crystal & symmetry & theory & modulus of rigidity [GPa] & Young's modulus (Y) [GPa] & transverse contraction ratio & crystallographic density D_x [g cm⁻³] & bulk modulus −V(∂P/∂V) [GPa] & universal elastic anisotropy (A_U) \\
\hline
Ga3Pd4CaSr2 & No. 115 & r²SCAN & 18.3 & 50.4 & 0.38 & 6.57 & 69.4 & 0.37 \\
V2NiRu & P4/mmm & r²SCAN & 80.4 & 215 & 0.34 & 8.63 & 215 & 1.6 \\